Computed values

Calculations on B1 SrS with r²SCAN+rVV10 and r²SCAN yield a scattering efficiency of the strongest Raman line of 0 ×10⁻⁹ per cm per sr, a total Raman scattering efficiency S of 0 ×10⁻⁹ per cm per sr and an average electronic contribution to the dielectric constant of 4.30. Measurements on it find an electronic permittivity of 4.4 (rock-salt).